DFT results

compound; symmetry; theory; mean Bader basin volume (Y) [Å³]; mean Bader basin volume (C) [Å³]; mean Bader basin volume (Te) [Å³]
Y6C3Te; P21/m; DFT-r2SCAN; 19.0; 22.2; 41.0